Calculated properties

When YPdSb2 [P4/nmm, No. 129] is calculated with r²SCAN, the λ_dip (reflectance) is 530 nm and the reflectance at the dip is 41 %.